Simulation summary

Within DFT-r2SCAN, hexagonal AlZn2Ni6 in P-62m is found to have a mean atomic volume of 11.3 Å³/atom.